Computed values

We ran r2SCAN on a neutral Ba vacancy in Ba2Nb5O9 [P4/mmm] (Ba-rich) and found that its formation energy without structural relaxation is 4.38 eV and its change in net magnetisation is 0.0 μ_B.
When a neutral vacancy on the phosphorus sublattice in PdP<sub>2</sub>O<sub>6</sub> [Pmna] (P-rich) is calculated with r2SCAN, the formation energy without structural relaxation is 13.77 eV.
When a neutral vacancy on the rhodium sublattice in FeRh<sub>4</sub>CuIn<sub>2</sub> [P4/mmm] (Rh-rich) is calculated with r2SCAN, the formation energy without structural relaxation is 1.24 eV and the change in net magnetisation is -0.8 μ_B.
We ran r2SCAN on a neutral Ta vacancy in Ta12MoO33 [C2] (site 4c at 0.13 0.5 0.23, Ta-rich) and found that its formation energy without structural relaxation is 19.90 eV and its change in net magnetisation is 1 μ_B.
When a neutral vacancy on the barium sublattice in Ba<sub>2</sub>IrO<sub>4</sub> [I4/mmm] (Ba-rich) is calculated with r2SCAN, the formation energy without structural relaxation is 6.93 eV and the change in net magnetisation is 2.7 μ_B.
We ran r2SCAN on a neutral vacancy on the hafnium sublattice in C49 hafnium disilicide [Cmcm] (Hf-rich) and found that its formation energy without structural relaxation is 3.60 eV.
When a neutral Se vacancy in V5Se4 [C2/m] (site 4i at 0.26 0 0.19, Se-rich) is calculated with r2SCAN, the formation energy without structural relaxation is 4.05 eV and the change in net magnetisation is 0.1 μ_B.
When a neutral vacancy on the oxygen sublattice in YSc<sub>3</sub>O<sub>6</sub> [P2<sub>1</sub>/m] (site 2e at 0.47 0.25 0.1, O-rich) is calculated with r2SCAN, the formation energy without structural relaxation is 6.79 eV and the change in net magnetisation is 0.0 μ_B.